- α-Si<sub>3</sub>N<sub>4</sub> (P31c), silicon-site rhodium, 6c site (0.08, 0.51, 0): r²SCAN with HSE06 band edges transition level above valence band (+1/0) 1.81 eV, transition level below conduction band (+1/0) 4.32 eV, transition level above valence band (0/-1) 2.88 eV, transition level below conduction band (0/-1) 3.26 eV, transition level above valence band (-1/-2) 4.11 eV, transition level below conduction band (-1/-2) 2.03 eV
- Ba2MnO4 (I4/mmm): r²SCAN+U shifted to the HSE06 gap calculated onset above band gap 0.20 eV, onset of direct absorption at 10 per μm 2.62 eV, direct absorption at 589 nm 9.0 per μm, efficiency of an ideal solar cell 0.5 μm thick by direct absorption 21.6 %
- Al<sub>2</sub>PuAmO<sub>6</sub> (Cm): r²SCAN states at Fermi level with spin-orbit coupling 0.44 per eV per atom
- Sc<sub>6</sub>CuSb<sub>2</sub> (P-62m): r²SCAN quadrupole coupling size (Sb) 7.84 MHz, highest NQR line (Sb) 2.35 MHz
- CaIrIn<sub>2</sub> (Cmcm): r²SCAN shear modulus 28.0 GPa, Young's modulus 74.9 GPa, Poisson ratio 0.34, density 8.58 g/cm³, hydrostatic bulk modulus 75.6 GPa, universal anisotropy index 2.9
- AgCrZrS<sub>4</sub> (Imma): r²SCAN Neel temperature 63 K, mean field temperature 108 K, Curie Weiss temperature 43 K, magnon bandwidth 35 meV, fastest magnon speed 4.8 km/s, slowest magnon speed 3.2 km/s
- CoNi5 (P4/mmm): r²SCAN mean Bader basin volume (Co) 10.4 Å³, mean Bader basin volume (Ni) 10.6 Å³
- diamond cubic Si (Fd-3m), tin-copper pair (Sn<sub>Si</sub>–Cu<sub>i</sub>): HSE06 net spin moment (charge +1) 0 μB, net spin moment (charge 0) 1 μB